Calculations on monoclinic La4BBrCl4 (C2/m) with r²SCAN+rVV10 yield an interband ε2 (0.5 eV) of 6.4, an interband ε2 (0.75 eV) of 1.6, an interband ε2 (1 eV) of 3.1, an interband ε2 (1.25 eV) of 6.3, an interband ε2 (1.5 eV) of 6.1 and an interband ε2 (2 eV) of 3.3.
With r2SCAN, we obtain for olivine-type Lu2ZnS4 a hole mass (along a) of 0.52 m_e, a hole mass (along b) of 0.82 m_e and a hole mass (along c) of 1.1 m_e.
With r²SCANh, we obtain for triclinic zinc molybdenum selenide ZnMo3Se4 (P1) a calculated least direct gap of 1.71 eV, a calculated band gap with spin-orbit coupling of 1.48 eV, a density of 6.92 g/cm³ and an energy above competing phases of 25 meV/atom.
With r2SCAN, we obtain for orthorhombic Zr3SbN (Cmcm) a states at Fermi level with spin-orbit coupling of 0.40 per eV per atom.
With r2SCAN, we obtain for a hexagonal intermetallic Sc6Zr2Ag(10-10) slab (P-62m) (21.8 Å slab) a density of states within about 0.2 eV of the Fermi level of 1.302 states/eV per atom.
With HSE06, we obtain for Si on Zr's site next to interstitial F in monoclinic ZrO2 (P21/c) (remark: some electrons of Si_Zr–F_i(-3) may be the host's own; Si_Zr–F_i can rearrange into a lower defect) a metastable transition level above valence band (-2/-3) of 4.88 eV and a metastable transition level below conduction band (-2/-3) of 0.32 eV.
With r²SCAN+rVV10, we obtain for rhombohedral sodium silver magnesium bromide Na3Ag3MgBr8 (R-3m) an energy above hull of 20 meV/atom, a cohesive energy of 2.99 eV/atom and a density of 4.53 g/cm³.
Calculations on a neutral S-on-Se antisite (S(Se)) (next to 2 Nb and 1 Pd) in monoclinic PdNb2S2Se4 (C2/m) (27-atom supercell, elemental reference states) with rVV10 yield a formation energy of -0.39 eV.